At the MACE-MPA-0 (machine-learned potential) level, orthorhombic CaNbO$_{3}$ shows a cell volume V of 252.1 Å³ and a number of atoms in the cell of 20.
According to r²SCAN, Ta10As3Se2 in Cmme has a cell volume V (60 atoms) of 1118 Å³.
At the GAM level, Ge2N2O in Cmc21 shows a cell volume V (20 atoms) of 284.7 Å³.
At the GGA-PBEsol level, TiNbMo2 in Pm shows a cell volume V (4 atoms) of 63.55 Å³.